Crystal  Space group  Case  Method  Remark  Result  measured
Ba₂TcF₈  C2/m  -  r2SCAN meta-GGA  -  Curie–Weiss θ -0.96 K  -
Cu2Au5Zn5  C2/m  -  r2SCAN meta-GGA  -  closest Cu–Zn contact distance 2.52 Å; closest Cu–Au contact distance 2.68 Å; closest Au–Zn contact distance 2.69 Å  -
TiIrCu  Cmcm  pressurized to 5 GPa  r2SCAN meta-GGA  -  lowest Γ-point phonon frequency excluding acoustic modes (imaginary reported as negative) 10.48 1/cm  -
MgAg₂SiTe₄  I-42m  (100)-oriented surface, film thickness 6.3 Å  r2SCAN meta-GGA  doubtful: the cells may differ in a second way, such as a distortion that only some of them made, so their differences needn't come from the stated change  surface electron affinity 3.51 eV  -
Pt₂Pd₄B  Fddd  Fe atom occupying a Pd lattice site, substitution level 1/16  r2SCAN meta-GGA  -  energy of substitution -0.17 eV  -
Y₂Ni₂In  Cmmm  -  r2SCAN meta-GGA  -  λ_e-ph 0.27; proportion of the total e-ph coupling strength λ carried by the three lowest-lying branches 30 %; superconducting transition temperature 0.00 K; anisotropic T_c 0.00 K; electronic specific heat coefficient γ including electron-phonon enhancement 7.6 mJ/(K² mol of formula units); N_↑(E_F) + N_↓(E_F) 0.51 per eV per atom  -
RbNbO3  P4mm  -  r2SCAN meta-GGA  -  average sound velocity v_m 2.76 km/s; highest acoustic velocity v_max over all propagation directions 6.79 km/s; minimum sound velocity over all directions 1.65 km/s; Z_ac (polycrystalline) 22.1 MRayl; minimum lattice thermal conductivity at 300 K (Cahill model) 0.80 W/(m K)  -
Zr₂TiS₃Se₃  R3  uniaxial strain ∥ [11-20]: -0.5%  HSE06+D3  -  cell parameter a 6.295 Å; lattice constant c 18.35 Å; calculated density 4.470 g/cm^3; nearest-neighbor distance averaged over all atoms 2.501 Å; minimum first-shell distance around S 2.445 Å; longest S–X distance (X = first-shell neighbor) 2.535 Å  -
MnAlCl6  C2  -  r²SCAN+U+rVV10  -  formation energy from the elements -1.50 eV atom⁻¹  -
LaGaSe₂  Cm  -  optB88-vdW  -  electron band mass 0.58 m₀  -
WMo₃S₂Te₆  Imm2  +1.5% isotropic strain within the (010) plane  r²SCAN+rVV10  doubtful: two programs disagree under rev-vdW-DF2  strain energy 5.613 meV atom⁻¹  -
PmSm₄N₅  I4  -  r2SCAN meta-GGA  -  hole effective mass in the ab plane 0.51 m₀; hole effective mass along the c axis 0.47 m₀  -
PuGa₃  Pm-3m  -  TM  -  net magnetization 0.00 μB per atom  -
antiperovskite Ca₃SnO  -  +2.25% isotropic strain within the (110) plane  DFT (PBEsol)  -  lowest Γ-point phonon frequency excluding acoustic modes (imaginary reported as negative) 83.81 1/cm  -
Rb₄HgBr₆  R-3c  -  r²SCAN+rVV10  -  closest Hg–Br contact distance 2.85 Å; closest Rb–Br contact distance 3.35 Å  -
monoclinic Cu₂SiS₃  -  -  r²SCAN with spin–orbit coupling  -  thermopower of the undoped material at 900 K assuming DOS-proportional scattering -840 μV K⁻¹  -
Nd2O2S  P-3m1  -  r2SCAN meta-GGA  4f levels left out  slope of E_g versus pressure 19.4 meV/GPa; computed dE_g/d ln V -2.23 eV; computed hydrostatic deformation potential of the lowest direct gap (dE/d ln V) -3.47 eV; modulus of hydrostatic compression 115 GPa  -
LiBa₃Zr₅Ta₃O₂₁  Cmc2₁  -  r2SCAN meta-GGA  -  calculated density 6.25 g/cm^3; decomposition energy ΔE_d (compound minus competing phases) 42 meV atom⁻¹; cohesion energy 7.05 eV atom⁻¹  -
C₆H₄Cl₂N₂NiS  Pmma  -  r²SCAN+rVV10  -  max. atomic-sphere spin moment m_s 1.59 Bohr magnetons; average spin splitting in the highest 1 eV of occupied states 0.003 eV; average spin splitting in the lowest 1 eV of unoccupied states 0.003 eV; ΔE (lowest non-altermagnetic order minus lowest altermagnetic order) 0.1 meV per magnetic atom  -
tetraberyllium boride (Be₄B)  P4/nmm  -  vdW-DF3-opt2  -  bulk modulus B_0 141 GPa  bulk modulus = 123 GPa (298 K, adiabatic)
Fr(NH₃)₂NH₂  C222₁  -  r²SCAN with spin–orbit coupling  -  valence-band spin splitting Δ_v 2 meV; magnitude of the conduction-band spin splitting 0.00 meV  -
BaCa₂V₂O₈  R-3  -  r2SCAN meta-GGA  -  static relative permittivity 13.0  -
amorphous Si84Ca9B7 oxide  -  -  r²SCAN+rVV10  a learned potential made the glass  k_min(300 K) in the Cahill-Pohl model 1.0 W/(m K); Cahill–Pohl κ_min(T → ∞) 1.1 W/(m K); longitudinal sound velocity 5.51 km/s; transverse sound speed c_T 3.30 km/s  -
RbErMgCl₆  P-31c  -  HSE06 hybrid DFT  4f levels left out  computed minimum direct band gap 6.95 eV  -